{"compound": "CaMnFeO4", "space_group": "Pnma", "method": "r2SCAN+U", "maximum atomic magnetic moment μ_max [μB]": 3.94, "μ_0M [T]": 0.16, "energetic preference for ferromagnetism over the lowest-lying alternative ordering [meV per magnetic atom]": -66}
{"compound": "BaV3NS4", "space_group": "P21/c", "method": "r2SCAN", "maximum atomic magnetic moment μ_max [μB]": 1.63, "μ_0M [T]": 0.00}
{"compound": "SnRu2Se4", "space_group": "P1", "method": "r2SCAN+rVV10", "remark": "the magnetic order is undecided", "maximum atomic magnetic moment μ_max [μB]": 0.06, "μ_0M [T]": 0.00, "magnitude of the spin polarisation of the Fermi-level density of states [%]": 1, "energetic preference for ferromagnetism over the lowest-lying alternative ordering [meV per magnetic atom]": 0.0}
{"compound": "W5MnIr6", "space_group": "Pmm2", "method": "r2SCAN", "maximum atomic magnetic moment μ_max [μB]": 3.42, "μ_0M [T]": 0.00, "magnitude of the spin polarisation of the Fermi-level density of states [%]": 0.00, "energetic preference for ferromagnetism over the lowest-lying alternative ordering [meV per magnetic atom]": -202}
{"compound": "Co2PdS4", "space_group": "Imma", "method": "r2SCAN", "maximum atomic magnetic moment μ_max [μB]": 1.83, "μ_0M [T]": 0.00, "magnitude of the spin polarisation of the Fermi-level density of states [%]": 0.00, "energetic preference for ferromagnetism over the lowest-lying alternative ordering [meV per magnetic atom]": -38}
{"compound": "YFeInGaN4", "space_group": "P1", "method": "r2SCAN", "maximum atomic magnetic moment μ_max [μB]": 3.42, "μ_0M [T]": 0.00, "magnitude of the spin polarisation of the Fermi-level density of states [%]": 0.00, "energetic preference for ferromagnetism over the lowest-lying alternative ordering [meV per magnetic atom]": -442}
{"compound": "Fe3Sn2Ge3", "space_group": "P-1", "method": "r2SCAN", "maximum atomic magnetic moment μ_max [μB]": 2.60, "μ_0M [T]": 0.58, "magnitude of the spin polarisation of the Fermi-level density of states [%]": 17, "energetic preference for ferromagnetism over the lowest-lying alternative ordering [meV per magnetic atom]": 21}
{"compound": "WCoNi2", "space_group": "I4/mmm", "method": "r2SCAN", "maximum atomic magnetic moment μ_max [μB]": 1.11, "μ_0M [T]": 0.00, "magnitude of the spin polarisation of the Fermi-level density of states [%]": 0.00, "energetic preference for ferromagnetism over the lowest-lying alternative ordering [meV per magnetic atom]": -42}